Q: What does r2SCAN give for Zr3N (Cmme)?
A: The states at the Fermi level per eV per atom of its element (Zr 4d) is 0.66 and the states at the Fermi level per eV per atom of its element (N 2p) is 0.075.

Task: estimate the r2SCAN result for Ga4Pt2Sr3 (C2/m, no. 12).
Answer: states at the Fermi level per eV per atom of its element (Sr 4d) 0.45, states at the Fermi level per eV per atom of its element (Pt 5d) 0.24, states at the Fermi level per eV per atom of its element (Ga 4s) 0.044 and states at the Fermi level per eV per atom of its element (Ga 4p) 0.60

Task: estimate the r2SCAN result for Cu2TiP2 (P6_3/mmc, no. 194).
Answer: states at the Fermi level per eV per atom of its element (Ti 3d) 1.34, states at the Fermi level per eV per atom of its element (Cu 3d) 0.083 and states at the Fermi level per eV per atom of its element (P 3p) 0.14

Q: What does r2SCAN give for Rh2NbTi5 (I4/mmm, no. 139)?
A: The states at the Fermi level per eV per atom of its element (Ti 3d) is 0.72, the states at the Fermi level per eV per atom of its element (Nb 4d) is 0.98 and the states at the Fermi level per eV per atom of its element (Rh 4d) is 0.23.

Task: estimate the r2SCAN result for VLaGe3 (P6_3/mmc, no. 194).
Answer: states at the Fermi level per eV per atom of its element (La 5d) 0.048, states at the Fermi level per eV per atom of its element (La 4f) 0.019, states at the Fermi level per eV per atom of its element (V 3d) 0.38, states at the Fermi level per eV per atom of its element (Ge 4s) 0.001 and states at the Fermi level per eV per atom of its element (Ge 4p) 0.050

Q: What does r2SCAN give for La8Y2Mg (C2/m)?
A: The states at the Fermi level per eV per atom of its element (La 5d) is 1.19, the states at the Fermi level per eV per atom of its element (La 4f) is 0.13 and the states at the Fermi level per eV per atom of its element (Y 4d) is 1.24.

Q: What does r2SCAN give for CuSc2Si2 (C2/m, no. 12)?
A: The states at the Fermi level per eV per atom of its element (Sc 3d) is 0.96, the states at the Fermi level per eV per atom of its element (Cu 3d) is 0.10 and the states at the Fermi level per eV per atom of its element (Si 3p) is 0.19.

Q: What does r2SCAN give for Bi2ZnPt7P2 (I4/mmm, no. 139)?
A: The states at the Fermi level per eV per atom of its element (Pt 5d) is 0.37, the states at the Fermi level per eV per atom of its element (Zn 3d) is 0.022, the states at the Fermi level per eV per atom of its element (Bi 6s) is 0.050, the states at the Fermi level per eV per atom of its element (Bi 6p) is 0.49 and the states at the Fermi level per eV per atom of its element (P 3p) is 0.54.